{"formula": "cubic CaIn3", "sg": "Pm-3m", "xc": "r²SCAN", "modulus of rigidity [GPa]": 25, "modulus of elasticity [GPa]": 64}
{"formula": "tetragonal Mn6CoIr", "sg": "I4/mmm", "xc": "r²SCAN", "modulus of rigidity [GPa]": 69, "modulus of elasticity [GPa]": 172}